Simulation summary

Calculations on a random alloy of CoPtxSn1−xF6 (x = 0.75) [R-3, No. 148] with r2SCAN+U yield a mean sizes of spin moments in atomic spheres (Co) of 2.64 μB.
With r²SCAN, we obtain for a random alloy of (TaxFe1−x)2B (x = 0.25) [I4/mcm, No. 140] a mean sizes of spin moments in atomic spheres (Fe) of 2.38 μB, a mean sizes of spin moments in atomic spheres (Ta) of 0.10 μB and a mean sizes of spin moments in atomic spheres (B) of 0.08 μB.
With r2SCAN+U, we obtain for a random alloy of ZnxMg1−xV2O4 (x = 0.25) [I4_1/a, No. 88] a mean sizes of spin moments in atomic spheres (V) of 1.50 μB.
Calculations on a random alloy of VxSn1−xO2 (x = 0.75) [Pmma, No. 51] with r2SCAN+U (remark: The cell didn't keep the structure that is given, since the atoms of one kind of site moved 0.18 Å together, so its values are those of a distorted form) yield a mean sizes of spin moments in atomic spheres (V) of 0.83 μB.
Calculations on a random alloy of VxNb1−xPt2 (x = 0.5) [Immm, No. 71] with r²SCAN yield a mean sizes of spin moments in atomic spheres (V) of 0.97 μB.
Calculations on a random alloy of Cu2Mg0.25Mn0.75SiSe4 [Pmn2_1, No. 31] with r²SCAN yield a mean sizes of spin moments in atomic spheres (Mn) of 4.27 μB.
Calculations on a random alloy of Cd0.938Pd0.062Se [P63mc] with r2SCAN+rVV10 yield a mean sizes of spin moments in atomic spheres (Pd) of 0.42 μB.